Calculated properties

At the DFT (r2SCAN) level, monoclinic Sc4Mg3Co2 [P2/m, #10] shows an energy above hull of 85 meV/atom, a cohesive energy of 3.53 eV/atom, a states at Fermi level of 0.74 per eV per atom, an unenhanced Sommerfeld coefficient of 15.66 mJ/(mol K²) and a density of 3.34 g/cm³.
According to DFT (r2SCAN), tetragonal Zr5Ni4Al [P4/m, #83] has a vibrational entropy (50 K) of 31 J/(mol K), a vibrational entropy (100 K) of 111 J/(mol K), a vibrational entropy (200 K) of 247 J/(mol K), a vibrational entropy (298 K) of 338 J/(mol K), a vibrational entropy (600 K) of 507 J/(mol K) and a vibrational entropy (1000 K) of 634 J/(mol K).
At the DFT (r2SCAN) level, monoclinic EuTeO4 [P2, #3] shows an energy above hull of 78 meV/atom, a cohesive energy of 4.61 eV/atom, a states at Fermi level of 0.72 per eV per atom, an unenhanced Sommerfeld coefficient of 10.20 mJ/(mol K²), a density of 6.35 g/cm³ and a formation energy with spin-orbit coupling of -1.971 eV/atom.
According to PBEsol+DMFT, orthorhombic TaRh2 [Cmcm, #63] (constrained to the TaPt2 lattice) has an electronic heat capacity coefficient γ of 7.395 mJ/(mol K²).
According to a learned potential, harmonic, at constant volume, without any electrons' part, on a structure that the potential relaxed and DFT didn't, orthorhombic V2W [Fmmm, #69] has a harmonic heat capacity at 298 K by a learned potential of 69.0 J/(mol K).
According to DFT (r2SCAN), CaLaCuGa [F-43m] has an energy above hull of 70 meV/atom, a cohesive energy of 3.53 eV/atom, a states at Fermi level of 0.73 per eV per atom, an unenhanced Sommerfeld coefficient of 6.92 mJ/(mol K²) and a density of 5.28 g/cm³.
According to DFT (r2SCAN), tetragonal Sn3Ge [P-4m2, #115] has an energy above hull of 40 meV/atom, a cohesive energy of 3.38 eV/atom, a states at Fermi level of 0.04 per eV per atom, an unenhanced Sommerfeld coefficient of 0.40 mJ/(mol K²), a density of 5.55 g/cm³ and a formation energy with spin-orbit coupling of 0.040 eV/atom.
At the DFT (r2SCAN) level, Ti2MnCo3 [P63/mmc] shows an energy above hull of 174 meV/atom, a cohesive energy of 4.69 eV/atom, a states at Fermi level of 0.90 per eV per atom, an unenhanced Sommerfeld coefficient of 12.66 mJ/(mol K²) and a density of 7.10 g/cm³.